HSE06 hybrid DFT gives ScPS2 (Cm, monoclinic) an energy of formation of -1.27 eV/atom. r²SCAN+rVV10 gives MoTaTi (Cm, monoclinic) (no spin) an energy of formation of -0.07 eV/atom. revPBE+D3 gives hexagonal La2O3 an energy of formation of -3.41 eV/atom. As measured, it has a formation enthalpy of -428.6 kcal/mol (hexagonal, 298 K). SevenNet-0 (machine-learned potential) gives LaSrPS (R3m, rhombohedral) an energy of formation of -1.80 eV/atom. HSE06 hybrid DFT gives CsAuO2 (C2/m) (remark: doubtful: two programs disagree under PBEsol) an energy of formation of -0.62 eV/atom. r2SCAN meta-GGA predicts that Ni5Cu (P-6m2) has an energy of formation of 0.05 eV/atom. vdW-DF gives Na2SrCaSb2 (P-4m2) (1 + 1 superlattice) (remark: doubtful: it includes the strain energy of another functional's geometry) an energy of formation of -0.89 eV/atom. DFT (PBEsol) gives K2TeO3 (P321, trigonal) an energy of formation of -1.52 eV/atom. r²SCAN+U gives Co8Sr8O23 (Fmm2, orthorhombic) an energy of formation of -1.94 eV/atom. PET-OMAD-S (machine-learned potential) predicts that Ga2Cu2HfMg (P-3m1, trigonal) has an energy of formation of -0.33 eV/atom. r2SCAN meta-GGA gives Fe17Tm2C3 (R-3m, rhombohedral) an energy of formation of -0.07 eV/atom. r²SCAN+U gives MnP2O7 (P-1, triclinic) an energy of formation of -2.24 eV/atom. r2SCAN meta-GGA gives Sc4As3Se (Pm-3m, cubic) an energy of formation of -1.69 eV/atom. r2SCAN meta-GGA predicts that Be2CuSrF8 (C2/m, monoclinic) has an energy of formation of -3.25 eV/atom. r2SCAN meta-GGA gives Y2Cr2Si2C (C2/m) an energy of formation of -0.59 eV/atom. r²SCAN+D4 gives Si2Te3 (P-31m, trigonal) an energy of formation of 0.00 eV/atom. Experimentally, Si2Te3 (P-31c) has a formation enthalpy of -18.3 kcal/mol (mass spectrometry of vapour).